Compound, Symmetry, Theory, Mean longitudinal polar phonon [meV]
2H-SnS₂, P3̄m1, r2SCAN+rVV10 and r2SCAN, 37
monoclinic Ca₂Sb₂O₂Se₃, C2/m, DFT (r2SCAN), 23
PdSe, P42/mbc, DFT (r2SCAN), 15
Rb2Ti6O13, C2/m, DFT (r2SCAN), 82
tetragonal ScGaMoO₆, P4₂nm, DFT (r2SCAN), 83
orthorhombic BiGaS₃, Ama2, r2SCAN+rVV10 and r2SCAN, 30
NaNdTiO4, P4/nmm, DFT (r2SCAN), 65
triclinic Rb₂ZnP₂Se₆, P1̄, r2SCAN+rVV10 and r2SCAN, 16